{"compound": "LuY3S6", "space_group": "P21/m", "method": "r2SCAN+rVV10", "total spin moment per formula unit [μB]": 0.00}
{"compound": "Al₅SbAs₄", "space_group": "Imm2, No. 44", "method": "r2SCAN+rVV10", "net moment [μB/formula unit]": 0.00}
{"compound": "Pr₃Pd₂PtAl₃", "space_group": "P-62m, No. 189", "method": "r2SCAN", "remark": "4f moments left out", "total spin moment per formula unit [μB]": 0.00}
{"compound": "LiBe2AlTe4", "space_group": "I-42m", "method": "r2SCAN", "total magnetic moment per formula unit [Bohr magnetons]": 0.00}
{"compound": "TlAlO₂", "space_group": "R32, No. 155", "method": "r2SCAN", "total magnetic moment [μB/formula unit]": 0.00}
{"compound": "GaFe", "space_group": "Pm-3m", "method": "WC", "magnetic moment [μB per formula unit]": 0.64}
{"compound": "CrFeCoSi", "space_group": "F-43m, No. 216", "method": "MS2", "remark": "doubtful", "magnetic moment [μB/formula unit]": 3.01}
{"compound": "La4PdNiO8", "space_group": "C2/m", "method": "PBEsol", "remark": "not the ground state", "magnetic moment [μB per formula unit]": 1.14}
{"compound": "rock-salt europium selenide", "space_group": "Fm-3m, No. 225", "method": "r2SCAN", "magnetic moment [μB/formula unit]": 7.0}
{"compound": "LaCeCu2Si2", "space_group": "P-3m1", "method": "r2SCAN", "remark": "another spin order may be lower", "total spin moment [μB/formula unit]": 1.04}
{"compound": "Lu₂RuCF₂", "space_group": "Immm, No. 71", "method": "r2SCAN", "magnetic moment [μB per formula unit]": 0.00}
{"compound": "Cs₂NpTe₃", "space_group": "Cmcm, No. 63", "method": "r2SCAN+rVV10", "magnetic moment per formula unit [μB]": 0.00}
{"compound": "NaYCr₃O₈", "space_group": "P3m1, No. 156", "method": "r2SCAN", "remark": "another spin order may be lower", "total spin moment [μB per formula unit]": 6.01}
{"compound": "Rb2KFeF6", "space_group": "Fm-3m", "method": "r2SCAN", "total magnetic moment [μB per formula unit]": 5.0}
{"compound": "CoCu₂Pt₂Pd₄", "space_group": "Imm2, No. 44", "method": "PBEsol", "remark": "another spin order may be lower", "magnetic moment [μB per formula unit]": 3.19}
{"compound": "MoCr₃Rh₄", "space_group": "I4/mmm, No. 139", "method": "LDA", "remark": "not the ground state", "magnetic moment [μB per formula unit]": 0.39}
{"compound": "Y2Ni3MnGe4", "space_group": "P-4m2", "method": "LDA", "remark": "other calculations of this phase find no net moment", "net magnetic moment [μB per formula unit]": 2.43}
{"compound": "CoAu₂In₂", "space_group": "P-3m1, No. 164", "method": "PBEsol", "remark": "another spin order may be lower", "total spin moment [μB/formula unit]": 1.53}
{"compound": "BaSrAl₄", "space_group": "Imm2, No. 44", "method": "r2SCAN", "total magnetization [μB per formula unit]": 0.00}
{"compound": "VPt₂Al₄", "space_group": "R-3m, No. 166", "method": "HSE06", "remark": "not the ground state", "net moment [μB/formula unit]": 0.00}
{"compound": "FeCoB2", "space_group": "Pmn21", "method": "LDA", "magnetic moment [μB per formula unit]": 1.03}
{"compound": "Cs₂Pb₃S₄", "space_group": "Ibam, No. 72", "method": "r2SCAN+rVV10", "total magnetic moment [μB/formula unit]": 0.00}
{"compound": "K₃BaNb₄O₁₂", "space_group": "Im-3m, No. 229", "method": "r2SCAN+rVV10", "total spin moment [μB/formula unit]": 0.00}
{"compound": "HfFePd₆", "space_group": "P4/mmm, No. 123", "method": "PBEsol", "total spin moment [μB/formula unit]": 4.41}